With r2SCAN+U, we obtain for Mg1 Ni1 O3 (space group C2/m) a total magnetic moment of 0.00 μB/formula unit.

Calculations on SrCu2MnN2 (space group P4/nmm) with DFT (r2SCAN) yield a total magnetic moment of 0.00 μB/formula unit.